Computed values

DFT (PBEsol) gives KGaSe2 (C2/c, #15) a unit cell volume of 467.7 Å³ and a number of formula units Z of 4.
HISS+SOC gives hexagonal Pd2Ge (P-62m) a unit cell volume of 132.8 Å³, a number of formula units Z of 3 and a volume per atom of 14.75 Å³.
DFT (r2SCAN) predicts that Nd5Fe4Ni15B6 (P6/mmm, #191) has a cell volume V (30 atoms) of 381.3 Å³ and a volume per atom of 12.71 Å³.
DFT (r2SCAN) predicts that Y5Pd2Tl (I4/mcm, #140) has a volume of the conventional unit cell of 834.6 Å³, a number of formula units Z of 4 and a volume per atom of 26.08 Å³.